When rutile-type chromium dioxide is calculated with r2SCAN+rVV10, the unit cell volume (6 atoms) is 56.10 Å³ and the volume per atom is 9.350 Å³.

We ran PBE+U on BaSr2Mn10O17 (space group R-3m) and found that its unit cell volume (hexagonal axes, 90 atoms) is 1174 Å³.

We ran DFT (PBEsol) on RaPtCl6 (space group R-3m) and found that its unit cell volume (hexagonal axes, 24 atoms) is 617.1 Å³.

When CaCdO2 (space group R-3m) is calculated with DFT-LDA, the unit cell volume (hexagonal axes) is 152.2 Å³ and the number of atoms in the cell is 12.